formula & space group & theory & result \\
\hline
chromium cobalt hydride Cr₂Co₃H₆ & C2/m & DFT-r2SCAN & cell volume (22 atoms) 150.0 Å³ \\
ZrPtAu & Cmcm & DFT-r2SCAN & cell volume 216.6 Å³; number of atoms in the cell 12 \\
TcCCl7 & P-1 & r²SCAN+rVV10 & cell volume (Z = 2) 421.9 Å³ \\
yttrium niobium sulfide YNbS₄ & C2/c & DFT-PBEsol & cell volume (24 atoms) 500.2 Å³; volume per atom 20.84 Å³ \\
L12 Pt₃Sn & Pm-3m & DFT-HSE06 & cell volume 64.70 Å³; number of formula units Z 1 \\
Ag2Au5Al2 & C2/m & DFT-r2SCAN & cell volume (Z = 2) 311.2 Å³; volume per atom 17.29 Å³ \\
Mo-Pt compound Mo₃Pt & P2/m & PET-OMat-S (machine-learned potential) & cell volume (Z = 1) 62.87 Å³; volume per atom 15.72 Å³ \\
thallium oxide Tl₂O₃ & P2₁/m & DFT-r2SCAN & cell volume (20 atoms) 275.2 Å³; volume per atom 13.76 Å³ \\
cobalt antimonide Co₃Sb & Pm-3m & DFT-r2SCAN & cell volume (4 atoms) 48.68 Å³ \\
VOF₂ & Imm2 & HSE06+D3 & cell volume (8 atoms) 98.64 Å³; volume per atom 12.33 Å³ \\
Zr2PdSb3 & P-4m2 & DFT-r2SCAN & cell volume (6 atoms) 135.1 Å³ \\
nickel boride Ni₃B₂ & Immm & PET-OMat-S (machine-learned potential) & cell volume 85.72 Å³; number of formula units Z 2 \\